DFT results

B₆Sc₂Zr (space group R3̄m); GGA-PBEsol; average volume per atom 9.9 Å3/atom
B₂O₃ (space group Fdd2); HSE; formation enthalpy -2.46 eV atom⁻¹ [experiment: B2O3 (phase not stated): formation enthalpy -1263.6 kJ/mol (298 K)]
Mg2Ni3AlO8 (space group R3m); r²SCAN; computed direct band gap 0.49 eV
L10 CdPd; SevenNet-l3i5 (machine-learned potential); formation enthalpy -0.41 eV atom⁻¹
In₃Y₃Zr₂ (space group P6₃/mcm); r²SCAN; theoretical density 6.21 g/cm^3; E_coh 4.31 eV atom⁻¹; density of states at the Fermi energy 1.124 per eV per atom
alpha-O₄Sr₂V (space group I4/mmm); r2SCAN+U; magnetic moment 0.00 μ_B/atom
TaRhCoAl (space group P4mm); GGA-PBE; formation enthalpy -0.58 eV atom⁻¹
CaGe₂Ru₄Zn₂ (space group I4/mmm); r²SCAN; maximum on-site magnetic moment 0.78 Bohr magnetons; magnetization 0.28 T; magnitude of the spin polarisation of the Fermi-level density of states 57 %; min(E_non-FM) − EFM 0.0 meV per magnetic atom